DFT results

1. NaLi3S2 (space group P2_1/m, no. 11): r2SCAN+rVV10 unit cell volume 186.8 Å³, number of formula units Z 2